Calculated properties

[DFT-r2SCAN] AgScO₂ (silver scandium oxide) in #166: density = 6.13 g/cm³, energy above competing phases = 117 meV/atom, cohesive energy = 5.51 eV/atom
[r²SCAN+rVV10] ScIn₃S₆ (scandium indium sulfide) in #141: formation energy = -1.11 eV/atom
[r²SCAN with HSE06 band edges] Y2Mo3O12 in Pba2, Cl on O's site, site 4c at 0.18 0.37 0.64: unpaired electrons (charge +1) = 0.00, unpaired electrons (charge 0) = 1
[DFT-r2SCAN] Hf3TaC2As2 in P3m1: shear modulus = 123 GPa, Young's modulus = 304 GPa, Poisson ratio = 0.24, density = 12.1 g/cm³, hydrostatic bulk modulus = 193 GPa, universal anisotropy index = 0.37